{"compound": "V2Mg2O7", "space_group": "C2/m, #12", "method": "r²SCAN", "avg. on-site spring constant k of Mg [N/m]": 132, "avg. on-site spring constant k of V [N/m]": 729, "avg. on-site spring constant k of O [N/m]": 251}
{"compound": "PtPdBaO6", "space_group": "P312, #149", "method": "r²SCAN", "avg. on-site spring constant k of Ba [N/m]": 69, "avg. on-site spring constant k of Pd [N/m]": 570, "avg. on-site spring constant k of Pt [N/m]": 711, "avg. on-site spring constant k of O [N/m]": 207}
{"compound": "HfBaGe2O7", "space_group": "C2, #5", "method": "r²SCAN", "avg. on-site spring constant k of Ba [N/m]": 148, "avg. on-site spring constant k of Hf [N/m]": 363, "avg. on-site spring constant k of Ge [N/m]": 566, "avg. on-site spring constant k of O [N/m]": 247}
{"compound": "RuAg2SrF8", "space_group": "P2/m, #10", "method": "r²SCAN", "avg. on-site spring constant k of Ag [N/m]": 61, "avg. on-site spring constant k of Sr [N/m]": 99, "avg. on-site spring constant k of Ru [N/m]": 660, "avg. on-site spring constant k of F [N/m]": 113}
{"compound": "Ba7PdB6O18", "space_group": "R-3, #148", "method": "r²SCAN", "avg. on-site spring constant k of Ba [N/m]": 106, "avg. on-site spring constant k of Pd [N/m]": 503, "avg. on-site spring constant k of B [N/m]": 584, "avg. on-site spring constant k of O [N/m]": 284}
{"compound": "Ba6Te2Se3S", "space_group": "C2/m, #12", "method": "r²SCAN+rVV10", "avg. on-site spring constant k of Ba [N/m]": 65, "avg. on-site spring constant k of Te [N/m]": 68, "avg. on-site spring constant k of Se [N/m]": 56, "avg. on-site spring constant k of S [N/m]": 44}
{"compound": "beta-KSiH3", "method": "r²SCAN", "avg. on-site spring constant k of K [N/m]": 27, "avg. on-site spring constant k of Si [N/m]": 259, "avg. on-site spring constant k of H [N/m]": 93}
{"compound": "rhombohedral Cr2S3", "space_group": "R-3, #148", "method": "r²SCAN", "avg. on-site spring constant k of Cr [N/m]": 178, "avg. on-site spring constant k of S [N/m]": 155}
{"compound": "K2Te", "space_group": "Fm-3m, #225", "method": "r²SCAN+rVV10", "avg. on-site spring constant k of K [N/m]": 26, "avg. on-site spring constant k of Te [N/m]": 43}
{"compound": "AgBa2As", "space_group": "Fm-3m, #225", "method": "r²SCAN+rVV10", "avg. on-site spring constant k of Ba [N/m]": 49, "avg. on-site spring constant k of Ag [N/m]": 26, "avg. on-site spring constant k of As [N/m]": 47}
{"compound": "tetragonal double perovskite TaHoBa2O6", "method": "r²SCAN", "avg. on-site spring constant k of Ba [N/m]": 90, "avg. on-site spring constant k of Ho [N/m]": 265, "avg. on-site spring constant k of Ta [N/m]": 465, "avg. on-site spring constant k of O [N/m]": 170}
{"compound": "Ru3Mo", "space_group": "P6_3/mmc, #194", "method": "r²SCAN", "avg. on-site spring constant k of Mo [N/m]": 167, "avg. on-site spring constant k of Ru [N/m]": 209}
{"compound": "Ca2BiInO6", "space_group": "R-3", "method": "r²SCAN", "avg. on-site spring constant k of Ca [N/m]": 117, "avg. on-site spring constant k of Bi [N/m]": 489, "avg. on-site spring constant k of In [N/m]": 258, "avg. on-site spring constant k of O [N/m]": 164}
{"compound": "IrYSi", "space_group": "Pnma, #62", "method": "r²SCAN", "avg. on-site spring constant k of Y [N/m]": 149, "avg. on-site spring constant k of Ir [N/m]": 149, "avg. on-site spring constant k of Si [N/m]": 160}
{"compound": "Pd3P2S8", "space_group": "P-3m1, #164", "method": "r²SCAN+rVV10", "avg. on-site spring constant k of Pd [N/m]": 210, "avg. on-site spring constant k of P [N/m]": 376, "avg. on-site spring constant k of S [N/m]": 175}
{"compound": "VAsO4", "space_group": "P2_1/c, #14", "method": "r²SCAN", "avg. on-site spring constant k of V [N/m]": 286, "avg. on-site spring constant k of As [N/m]": 726, "avg. on-site spring constant k of O [N/m]": 268}